{"formula": "Ag4SiO4", "sg": "P42/n", "case": "nitrogen substitutional on oxygen, in equilibrium with the host's decomposition products", "xc": "r²SCAN with HSE06 band edges", "remark": "further charges may be stable", "formation energy with Fermi level at valence band top (charge 0) [eV]": 4.50, "formation energy with Fermi level at valence band top (charge -1) [eV]": 5.78}
{"formula": "RbPr2CuS4", "sg": "Cmcm", "xc": "r²SCAN+rVV10", "remark": "4f levels left out", "energy above hull [meV/atom]": 0.0, "density [g/cm³]": 4.57}
{"formula": "LiTlCl4", "sg": "C2/m", "case": "neutral lithium interstitial, 36-site supercell, all Δμ = 0 relative to the elemental phases", "xc": "HSE06+D3(BJ)", "remark": "doubtful: it includes the strain energy of another functional's geometry", "defect formation energy [eV]": -2.37}
{"formula": "In3AsSe6", "sg": "P-1", "case": "indium interstitial", "xc": "r²SCAN+rVV10 with HSE06 band edges", "remark": "further charges may be stable", "zero phonon line (hole capture at charge +2) [eV]": 1.14, "relaxation energy (hole capture at charge +2) [eV]": 0.36, "mean phonon energy (hole capture at charge +2) [meV]": 18, "lower bound on the Huang Rhys factor (hole capture at charge +2)": 20.2, "classical barrier to nonradiative capture (hole capture at charge +2) [eV]": 0.41, "emission peak if radiative (hole capture at charge +2) [eV]": 0.78}
{"formula": "HfZrO4", "sg": "Pc", "case": "defect pair of an aluminum substitutional on zirconium and an aluminum substitutional on hafnium, ordered alloy phase", "xc": "PBE0", "remark": "the host may rearrange around Al_Hf–Al_Zr(0)", "binding energy (positive if they attract) (Al_Hf(0) + Al_Zr(0) → Al_Hf–Al_Zr(0)) [eV]": 1.13}
{"formula": "La4IrTe2Se", "sg": "P2/m", "xc": "r²SCAN+rVV10", "electrons per atom (filled shells, Te 5s)": 1.6, "band centre from the Fermi level (filled shells, Te 5s) [eV]": -11.72, "electrons per atom (filled shells, Te 5p)": 4.4, "band centre from the Fermi level (filled shells, Te 5p) [eV]": -3.41, "electrons per atom (filled shells, Se 4p)": 4.5, "band centre from the Fermi level (filled shells, Se 4p) [eV]": -4.19}
{"formula": "Mg2(SeO3)F2", "sg": "Pnma", "case": "interstitial hydrogen atom", "xc": "r²SCAN with HSE06 band edges", "unpaired electrons (charge +1)": 0.00, "unpaired electrons (charge 0)": 1, "unpaired electrons (charge -1)": 0.00}
{"formula": "HfZnPN", "sg": "R-3m", "case": "holes", "xc": "HSE06+SOC", "Seebeck coefficient at 900 K (doping 1e+18 per cm³) [μV/K]": 329, "Seebeck coefficient at 900 K (doping 1e+19 per cm³) [μV/K]": 396, "Seebeck coefficient at 900 K (doping 1e+20 per cm³) [μV/K]": 215, "Seebeck coefficient at 900 K (doping 1e+21 per cm³) [μV/K]": 56}